Sn5SiN8 (R-3m); SOGGA; cell volume V (hexagonal axes) 515.0 Å³; number of formula units Z 3